Computed values

BaNb$_4$O$_{12}$Sr (space group #10), +1.2% isotropic strain within the (100) plane by r²SCAN → longest Nb–neighbour distance in the first coordination sphere 2.225 Å, strain component in the direction normal to (100) -1.338 %